1. Zr4MoN5 (R-3m): PBEsol+DMFT maximum long-time d-shell magnetic moment in the paramagnetic phase 0.353 Bohr magnetons, largest instantaneous d-shell magnetic moment 1.715 Bohr magnetons, quasiparticle mass enhancement factor m*/m_b 1.139